First-principles data

formula	symmetry	theory	result
Ge6Ta2Ti	C222	BEEF-vdW	unit-cell volume 293.1 Å³; number of atoms in the cell 18
BiSc2Se	P6_3/mmc	r2SCAN	unit-cell volume (Z = 2) 188.8 Å³
ordered Ga0.5Al0.5N	P3m1	r2SCAN+rVV10	unit-cell volume 43.45 Å³; number of atoms in the cell 4; volume per atom 10.86 Å³
Ba4GeO	Cmcm	r2SCAN	unit-cell volume 998.6 Å³; number of formula units Z 4
WSSe	P3m1	SevenNet-l3i5+D3(BJ) (machine-learned potential)	unit-cell volume (Z = 4) 223.4 Å³
N5Nb4	I4/m	HSEsol	unit-cell volume 195.7 Å³; number of atoms in the cell 18; volume per atom 10.87 Å³
BaNi3Se4	Cm	r2SCAN	unit-cell volume (Z = 2) 400.6 Å³; volume per atom 25.04 Å³
PdSeTe	C2/m	PBE	unit-cell volume 273.3 Å³; number of atoms in the cell 12
Fe3GeSr	P4/nmm	PBE	unit-cell volume 176.0 Å³; number of formula units Z 2
AuTaTi2	P4/mmm	r2SCAN	unit-cell volume 68.24 Å³; number of atoms in the cell 4
AgCu2LiO4	C2/m	r2SCAN+U	unit-cell volume 169.1 Å³; number of atoms in the cell 16; volume per atom 10.57 Å³
B6C2Ca	Cmmm	r2SCAN	unit-cell volume 362.9 Å³; number of formula units Z 4
BaFe4LaO7	I-4	MACE-MPA-0 (machine-learned potential)	unit-cell volume (Z = 2) 396.4 Å³
TiCoNiAl3	I4/mmm	MACE-MPA-0 (machine-learned potential)	unit-cell volume 317.5 Å³; number of formula units Z 4; volume per atom 13.23 Å³
AgNNi3	Pm-3m	r2SCAN	unit-cell volume 54.55 Å³; number of formula units Z 1
ClI2Zr	Pmmn	r2SCAN+rVV10	unit-cell volume (Z = 4) 560.0 Å³
Al4AsPSb2	R3m	PBEsol	unit-cell volume (hexagonal axes, 24 atoms) 605.7 Å³; volume per atom 25.24 Å³
GePt5Sb	P4/mmm	r2SCAN	unit-cell volume 116.1 Å³; number of atoms in the cell 7; volume per atom 16.58 Å³
AlGeRe	I4mm	r2SCAN	unit-cell volume (6 atoms) 85.50 Å³
Ba4SSe3	Pm-3m	PBE	unit-cell volume 287.9 Å³; number of formula units Z 1; volume per atom 35.99 Å³
Be2Nb2O7	P-1	HSE06	unit-cell volume (Z = 1) 114.1 Å³
Lu4AuCu2Ga	R-3m	r2SCAN+SOC	unit-cell volume (hexagonal axes) 483.0 Å³; number of formula units Z 3; volume per atom 20.13 Å³
YIn2N3	C2/c	PET-MAD-S 1.6 (machine-learned potential)	unit-cell volume (Z = 4) 318.3 Å³
GeSi	Cm	r2SCAN	unit-cell volume 341.2 Å³; number of formula units Z 8; volume per atom 21.32 Å³